Q: What does r2SCAN meta-GGA give for VRh4Zn3 (Pmmm, No. 47)?
A: The intraband plasma frequency is 3.49 eV, the √⟨v_F²⟩ is 3.63 ×10⁵ m/s, the figure of merit ρ_0λ is 16.4 ×10⁻¹⁶ Ω m², the minimum plasma energy ħω_p is 2.73 eV, the maximum Drude plasma frequency is 4.05 eV and the product of resistivity and electron mean free path along the most favourable axis is 12.9 ×10⁻¹⁶ Ω m².

Task: estimate the r2SCAN meta-GGA result for L12-ordered Fe3Pt (under biaxial strain of +3% in the (111) plane, other dimensions fixed).
Answer: wavenumber of the lowest-lying optical phonon at the Brillouin zone centre (negative if imaginary) 112.3 1/cm